[MACE-MPA-0 (machine-learned potential)] Cd5Hg3Se4Te4 [R3m]: unit cell volume (hexagonal axes) = 1622 Å³, number of atoms in the cell = 48
[PBEsol] InCu2Sb [P4/mmm]: unit cell volume (4 atoms) = 76.39 Å³